Simulation summary

## Ba₂ScCrN₄ (Pca2₁, no. 29)
r²SCAN results
M_tot: 1.00 μB per formula unit

## MnRh6Cd3In2 (Cmmm)
GGA-PBEsol results
remark: another spin order may be lower
M_tot: 4.19 μB per formula unit

## Fe₆RhGaN₂ (R-3m, no. 166)
r²SCAN results
remark: the magnetic order is undecided
M_tot: 16.41 μB per formula unit

## Ni₄Cu₂Al (P2₁/m, no. 11)
r²SCAN results
M_tot: 0.00 μB per formula unit